Simulation summary

Formula	Space group	Method	Result
Al4C2SeS	I-4	r2SCAN	one-dimensional r.m.s. amplitude of vibration of aluminum atoms at 0 K 0.048 Å; one-dimensional r.m.s. amplitude of vibration of carbon atoms at 0 K 0.053 Å; one-dimensional r.m.s. amplitude of vibration of selenium atoms at 0 K 0.038 Å; one-dimensional r.m.s. amplitude of vibration of sulfur atoms at 0 K 0.047 Å
apatite-type Sr$_5$(AsO$_4$)$_3$Cl	-	r2SCAN	one-dimensional r.m.s. amplitude of vibration of strontium atoms at 0 K 0.042 Å; one-dimensional r.m.s. amplitude of vibration of arsenic atoms at 0 K 0.037 Å; one-dimensional r.m.s. amplitude of vibration of oxygen atoms at 0 K 0.065 Å; one-dimensional r.m.s. amplitude of vibration of chlorine atoms at 0 K 0.062 Å
Ba$_2$CuO$_2$Cl	R$\bar{3}$m	r2SCAN	one-dimensional r.m.s. amplitude of vibration of barium atoms at 0 K 0.041 Å; one-dimensional r.m.s. amplitude of vibration of copper atoms at 0 K 0.050 Å; one-dimensional r.m.s. amplitude of vibration of oxygen atoms at 0 K 0.064 Å; one-dimensional r.m.s. amplitude of vibration of chlorine atoms at 0 K 0.064 Å
MgHgSi$_2$As$_4$	I$\bar{4}$	r2SCAN	one-dimensional r.m.s. amplitude of vibration of magnesium atoms at 0 K 0.061 Å; one-dimensional r.m.s. amplitude of vibration of mercury atoms at 0 K 0.043 Å; one-dimensional r.m.s. amplitude of vibration of silicon atoms at 0 K 0.049 Å; one-dimensional r.m.s. amplitude of vibration of arsenic atoms at 0 K 0.042 Å
RbInP$_2$O$_7$	P2$_1$/c	r2SCAN	one-dimensional r.m.s. amplitude of vibration of rubidium atoms at 0 K 0.053 Å; one-dimensional r.m.s. amplitude of vibration of indium atoms at 0 K 0.034 Å; one-dimensional r.m.s. amplitude of vibration of phosphorus atoms at 0 K 0.042 Å; one-dimensional r.m.s. amplitude of vibration of oxygen atoms at 0 K 0.063 Å
Ga2GeO5	Cmcm	r2SCAN	one-dimensional r.m.s. amplitude of vibration of gallium atoms at 0 K 0.037 Å; one-dimensional r.m.s. amplitude of vibration of germanium atoms at 0 K 0.033 Å; one-dimensional r.m.s. amplitude of vibration of oxygen atoms at 0 K 0.055 Å
cubic Rb$_2$GeF$_6$	-	r2SCAN	one-dimensional r.m.s. amplitude of vibration of rubidium atoms at 0 K 0.054 Å; one-dimensional r.m.s. amplitude of vibration of germanium atoms at 0 K 0.044 Å; one-dimensional r.m.s. amplitude of vibration of fluorine atoms at 0 K 0.072 Å
K$_2$C$_2$O$_4$	Pbam	r2SCAN	one-dimensional r.m.s. amplitude of vibration of potassium atoms at 0 K 0.062 Å; one-dimensional r.m.s. amplitude of vibration of carbon atoms at 0 K 0.059 Å; one-dimensional r.m.s. amplitude of vibration of oxygen atoms at 0 K 0.073 Å
Sc6Pd7Al16	Fm-3m	r2SCAN	one-dimensional r.m.s. amplitude of vibration of scandium atoms at 0 K 0.048 Å; one-dimensional r.m.s. amplitude of vibration of palladium atoms at 0 K 0.038 Å; one-dimensional r.m.s. amplitude of vibration of aluminum atoms at 0 K 0.051 Å
Er2Ti2O7	Fd-3m	r2SCAN	one-dimensional r.m.s. amplitude of vibration of erbium atoms at 0 K 0.039 Å; one-dimensional r.m.s. amplitude of vibration of titanium atoms at 0 K 0.045 Å; one-dimensional r.m.s. amplitude of vibration of oxygen atoms at 0 K 0.056 Å
Ba3HfF10	Cmcm	r2SCAN	one-dimensional r.m.s. amplitude of vibration of barium atoms at 0 K 0.038 Å; one-dimensional r.m.s. amplitude of vibration of hafnium atoms at 0 K 0.030 Å; one-dimensional r.m.s. amplitude of vibration of fluorine atoms at 0 K 0.066 Å
Cd$_3$BeO$_4$	Pmn2$_1$	r2SCAN	one-dimensional r.m.s. amplitude of vibration of cadmium atoms at 0 K 0.041 Å; one-dimensional r.m.s. amplitude of vibration of beryllium atoms at 0 K 0.061 Å; one-dimensional r.m.s. amplitude of vibration of oxygen atoms at 0 K 0.056 Å
monoclinic Dy2O3	C2/m	r2SCAN	one-dimensional r.m.s. amplitude of vibration of dysprosium atoms at 0 K 0.030 Å; one-dimensional r.m.s. amplitude of vibration of oxygen atoms at 0 K 0.056 Å
schafarzikite-type NiSb$_2$O$_4$	-	r2SCAN+U	one-dimensional r.m.s. amplitude of vibration of nickel atoms at 0 K 0.041 Å; one-dimensional r.m.s. amplitude of vibration of antimony atoms at 0 K 0.037 Å; one-dimensional r.m.s. amplitude of vibration of oxygen atoms at 0 K 0.060 Å
MgNiGe$_2$O$_6$	C2/c	r2SCAN+U	one-dimensional r.m.s. amplitude of vibration of magnesium atoms at 0 K 0.052 Å; one-dimensional r.m.s. amplitude of vibration of nickel atoms at 0 K 0.039 Å; one-dimensional r.m.s. amplitude of vibration of germanium atoms at 0 K 0.035 Å; one-dimensional r.m.s. amplitude of vibration of oxygen atoms at 0 K 0.056 Å
Ba3Ga2N4	Pnna	r2SCAN	one-dimensional r.m.s. amplitude of vibration of barium atoms at 0 K 0.040 Å; one-dimensional r.m.s. amplitude of vibration of gallium atoms at 0 K 0.039 Å; one-dimensional r.m.s. amplitude of vibration of nitrogen atoms at 0 K 0.063 Å